triclinic Ga3W(NO2)4(NO3)16(1-10) in P1, no. 1 | r2SCAN+rVV10 (remark: perhaps lowered by a distortion) | surface formation energy: 0.21 J/m²
orthorhombic Mg5CoFe12O24 in Imm2, no. 44 | r2SCAN+U | rigidity modulus: 74 GPa | elastic modulus: 195 GPa
trigonal Ba3PuTi2O9 in P-3m1, no. 164 | r2SCAN+U | energy above the convex hull: 16 meV/atom | ρ_calc: 7.03 g/cm³
orthorhombic Cd4HgS4Te(100) in Imm2, no. 44, thickness t = 8.5 Å | DFT (r2SCAN) | E_vac − E_CBM: 4.32 eV
orthorhombic Ti3GaN(001) in Cmcm, no. 63, outermost layer Ti, subsurface N | DFT (r2SCAN) | work function Φ: 3.67 eV
ilmenite-type AgSbO3(0001), outermost layer Ag, subsurface 3 O, from the bulk band edges | DFT (r2SCAN) | surface ionisation energy: 5.52 eV
rhombohedral BiMg2ScO6 in R3, no. 146, evaluated at temperature T = 600 K | DFT (r2SCAN) | frequency below which phonons contribute 50% of κ_L in 100 nm grains: 76 cm-1 | frequency below which phonons contribute 90% of κ_L in 100 nm grains: 222 cm-1
tetragonal Al2CO in I-42d, no. 122 | DFT (r2SCAN) | u_rms,∥c(Al, 298 K): 0.063 Å | 298 K rms displacement ⟨u_⊥c²⟩^(1/2) of aluminum atoms: 0.065 Å | u_rms,∥c(C, 298 K): 0.063 Å | 298 K rms displacement ⟨u_⊥c²⟩^(1/2) of carbon atoms: 0.067 Å | u_rms,∥c(O, 298 K): 0.069 Å | 298 K rms displacement ⟨u_⊥c²⟩^(1/2) of oxygen atoms: 0.066 Å